Simulation summary

r²SCAN+U gives quadruple perovskite Fe$_4$CdCu$_3$O$_{12}$ a conventional cell volume of 396.0 Å³ and a number of formula units Z of 2. r2SCAN meta-GGA gives AlIn$_5$ (space group Cm) a volume of the unit cell of 302.0 Å³ and a number of atoms in the cell of 12. MACE-MPA-0 (machine-learned potential) gives Zn$_8$Au$_3$AgTi$_4$ (space group I4/mmm) a unit cell volume of 513.7 Å³ and a number of atoms in the cell of 32. r2SCAN meta-GGA predicts that AgPt$_2$Ge (space group C2/m) has a conventional cell volume of 257.1 Å³, a number of atoms in the cell of 16 and a volume per atom of 16.07 Å³. DFT-LDA gives D022 TiAl3 (space group I4/mmm) a unit cell volume of 121.4 Å³ and a number of atoms in the cell of 8. r2SCAN meta-GGA gives GaNi$_2$Zr$_2$Sb (space group I$\bar{4}$2d) a cell volume (Z = 4) of 432.2 Å³. HISS+SOC predicts that PdAu6In (space group I4/mmm) has a unit-cell volume of 276.8 Å³ and a number of atoms in the cell of 16. HSE06 hybrid DFT gives Cd$_2$MgTeO$_6$ (space group R3) a cell volume V (hexagonal axes, Z = 3) of 368.7 Å³. DFT (PBEsol) gives ordered InP$_{0.5}$Sb$_{0.5}$ (space group P3m1) a volume of the unit cell of 119.3 Å³ and a number of atoms in the cell of 4. r2SCAN meta-GGA gives Ge$_6$SSe$_3$Te$_2$ (space group C2/m) a conventional cell volume of 560.7 Å³ and a number of formula units Z of 2. DFT (PBEsol) gives PbCdTl$_2$S$_4$ (space group P4/nbm) a unit cell volume of 397.2 Å³ and a number of atoms in the cell of 16. rSCAN gives ScSe (space group P63/mmc) a conventional cell volume of 162.5 Å³, a number of atoms in the cell of 8 and a volume per atom of 20.31 Å³. r2SCAN meta-GGA gives sperrylite (platinum diarsenide) a volume of the unit cell of 217.0 Å³ and a number of formula units Z of 4. r2SCAN meta-GGA gives Sc2Se3 (space group R-3c) a cell volume V (hexagonal axes) of 730.8 Å³ and a number of atoms in the cell of 30. rev-vdW-DF2 gives trigonal Ge2SbAlS5 (space group P3m1) a unit cell volume of 184.5 Å³ and a number of atoms in the cell of 9. r²SCAN+U gives CuMnTaO6 (space group P42nm) a unit cell volume of 184.7 Å³ and a number of atoms in the cell of 18.